{"compound": "IPb", "space_group": "P-3m1", "method": "rev-vdW-DF2", "V/N [A^3/atom]": 38.1}
{"compound": "AgAuPd2Sn2", "space_group": "P-3m1", "method": "PBEsol", "compression modulus [GPa]": 132}
{"compound": "InS", "space_group": "C2/m", "system": "sheet, 1 layer", "method": "r2SCAN+D4", "cleaving energy [J/m²]": 0.38}
{"compound": "HfNiRuSi2", "space_group": "I-4m2", "method": "PET-OMat-S (machine-learned potential)", "heat of formation [eV atom⁻¹]": -0.72}
{"compound": "Al3B8Nb", "space_group": "P6/mmm", "method": "PBEsol", "density [g/cm^3]": 4.21, "N(E_F) [per eV per atom]": 0.14}
{"compound": "CuAu-ordered GaAlAs2", "space_group": "P-4m2", "system": "+0.8% uniaxial strain along [001]", "method": "HSE06@PBE", "theoretical smallest valence-to-conduction band gap at the same k-point [eV]": 1.819}
{"compound": "LuZr4Pb3Se", "space_group": "P-31m", "method": "r²SCAN", "heat of formation [eV atom⁻¹]": -0.67}
{"compound": "ClF3Sn2", "space_group": "P213", "method": "HSE06", "theoretical min. direct gap [eV]": 4.56}